When I-copper tungsten selenide is calculated with r2SCAN+rVV10, the calculated direct band gap is 1.59 eV.
When Ba2InGaO5 (Imma) is calculated with HSE06, the calculated direct band gap is 2.91 eV and the calculated band gap with SOC is 2.91 eV.
We ran HSE06 on Li3TlCl6 (R3) and found that its calculated direct band gap is 3.59 eV, its calculated band gap with SOC is 3.50 eV and its calculated lowest direct energy gap with spin–orbit effects is 3.57 eV.
We ran HSE06 on Pb₃MnTe₄ (Pm3̄m, cubic) and found that its calculated direct band gap is 0.41 eV.
We ran r²SCAN on Cu₂ZnSiTe₄ (I4̄, tetragonal) and found that its calculated direct band gap is 0.87 eV. When Cu2ZnSiTe4 (stannite, I-42m) is measured, the band gap is 1.47 eV (300 K, direct).
We ran r²SCAN on KBi(SO4)Cl2 (P212121) and found that its calculated direct band gap is 4.74 eV and its calculated band gap with SOC is 3.67 eV.
When LiAg₂AsBr₆ (R3, rhombohedral) is calculated with HSE06, the calculated direct band gap is 3.19 eV and the calculated band gap with SOC is 2.97 eV.
When Rb3DyBi2Te6 (C2/m) is calculated with HSE06 (remark: 4f levels left out), the calculated direct band gap is 2.39 eV.
When CsCaNpBr₆ (P3̄1c, trigonal) is calculated with HSE06, the calculated direct band gap is 3.83 eV.
When CsNa(BH₄)₂ (R3̄m, rhombohedral) is calculated with HSE06, the calculated direct band gap is 7.01 eV and the calculated band gap with SOC is 6.77 eV.
We ran r2SCAN+rVV10 on C₈H₁₇N₅O₅Zn (C2, monoclinic) and found that its calculated direct band gap is 4.68 eV.
When Ra₂Cu₂VF₁₂ (P1̄, triclinic) is calculated with HSE06, the calculated direct band gap is 3.25 eV and the calculated band gap with SOC is 3.24 eV.
When MnCr2S4 (C2/m) is calculated with HSE06, the calculated direct band gap is 1.94 eV.
When half-Heusler HfPtGe (F-43m) is calculated with HSE06, the calculated direct band gap is 1.98 eV and the calculated band gap with SOC is 1.38 eV.
When Li₃Ho₂YTe₆ (C2/m, monoclinic) is calculated with HSE06 (remark: 4f levels left out), the calculated direct band gap is 2.24 eV, the calculated band gap with SOC is 1.28 eV and the calculated lowest direct energy gap with spin–orbit effects is 2.12 eV.
We ran HSE06 on CaCo(SO₄)₂ (C2/m, monoclinic) and found that its calculated direct band gap is 5.03 eV.